{"compound": "InCu4Ge", "space_group": "F-43m", "method": "r2SCAN", "CIE 1976 lightness": 86, "a* (CIELAB colour)": 4, "CIELAB b*": -1, "chroma (C*_ab)": 4}
{"compound": "NiIr2Zn", "space_group": "C2/m", "method": "r2SCAN", "CIE 1976 lightness": 84, "a* (CIELAB colour)": 1, "CIELAB b*": 4, "chroma (C*_ab)": 4}
{"compound": "ZnRhYSi2", "space_group": "I-4m2", "method": "r2SCAN", "CIE 1976 lightness": 74, "a* (CIELAB colour)": 0.00, "CIELAB b*": 5, "chroma (C*_ab)": 5}
{"compound": "SnNi9Sc2", "space_group": "P4/mmm", "method": "r2SCAN", "CIE 1976 lightness": 83, "a* (CIELAB colour)": -2, "CIELAB b*": 8, "chroma (C*_ab)": 8}
{"compound": "AlSc2B2", "space_group": "Cmmm", "method": "r2SCAN", "CIE 1976 lightness": 73, "a* (CIELAB colour)": -1, "CIELAB b*": -1, "chroma (C*_ab)": 2}
{"compound": "TaNbMo2B4", "space_group": "Amm2", "method": "r2SCAN", "CIE 1976 lightness": 77, "a* (CIELAB colour)": 2, "CIELAB b*": 4, "chroma (C*_ab)": 5}
{"compound": "Al8Zn3Y3", "space_group": "Immm", "method": "r2SCAN", "CIE 1976 lightness": 82, "a* (CIELAB colour)": 0.00, "CIELAB b*": 0.00, "chroma (C*_ab)": 0.00}
{"compound": "PtIr2RuLa6", "space_group": "R3", "method": "r2SCAN", "CIE 1976 lightness": 75, "a* (CIELAB colour)": 0.00, "CIELAB b*": -1, "chroma (C*_ab)": 2}
{"compound": "Ni10GeB3", "space_group": "Fm-3m", "method": "r2SCAN", "CIE 1976 lightness": 79, "a* (CIELAB colour)": 0.00, "CIELAB b*": 8, "chroma (C*_ab)": 8}
{"compound": "SnPd2Sb", "space_group": "Pmma", "method": "r2SCAN", "CIE 1976 lightness": 86, "a* (CIELAB colour)": -4, "CIELAB b*": 11, "chroma (C*_ab)": 11}
{"compound": "Ti3CAs", "space_group": "Cmcm", "method": "r2SCAN", "CIE 1976 lightness": 75, "a* (CIELAB colour)": 1, "CIELAB b*": 6, "chroma (C*_ab)": 6}
{"compound": "La8O5N3", "space_group": "R-3m", "method": "r2SCAN", "CIE 1976 lightness": 70, "a* (CIELAB colour)": 35, "CIELAB b*": 70, "chroma (C*_ab)": 78}
{"compound": "ZnGaAl", "space_group": "Amm2", "method": "r2SCAN", "CIE 1976 lightness": 94, "a* (CIELAB colour)": -2, "CIELAB b*": -1, "chroma (C*_ab)": 2}
{"compound": "Ti8CN2", "space_group": "C2/m", "method": "r2SCAN", "CIE 1976 lightness": 77, "a* (CIELAB colour)": -1, "CIELAB b*": 2, "chroma (C*_ab)": 3}
{"compound": "SnRh4TiMg2", "space_group": "P4/mmm", "method": "r2SCAN", "CIE 1976 lightness": 78, "a* (CIELAB colour)": -2, "CIELAB b*": 2, "chroma (C*_ab)": 3}
{"compound": "PdCa2Si3", "space_group": "Fmmm", "method": "r2SCAN", "CIE 1976 lightness": 70, "a* (CIELAB colour)": -1, "CIELAB b*": 2, "chroma (C*_ab)": 2}